Simulation summary

Formula & Symmetry & Functional & Mean Ge-site bond distance (CN = 6) [angstrom] \\
\hline
MgLa2GeO6 & C2/m, No. 12 & r2SCAN & 1.895 \\
Ge2PtS6 & C2/m, No. 12 & rVV10 & 2.463 \\